DFT results

| Compound | Space group | System | Functional | Result |
|---|---|---|---|---|
| tetragonal AgCuHgGeS4 | I-4 | N on the S site (N_S), in the growth that favours it most | r2SCAN with HSE06 band edges | defect formation energy at the valence band maximum (q = +2) 3.38 eV; defect formation energy at the valence band maximum (q = -1) 3.66 eV |
| orthorhombic ScZrNiRu | Pmmm | - | r2SCAN | bulk modulus 152 GPa |
| hexagonal Ba3Ta6Si4O26 | P-62m | - | r2SCAN | ω_LO,max 1233 cm^-1 |
| cubic Ba2AuP | Fm-3m | at 300 K | r2SCAN+rVV10 | median phonon MFP for thermal transport 5.3 nm; median heat-carrier speed 1.4 km s⁻¹; median τ_ph (heat carriers) 4.3 ps |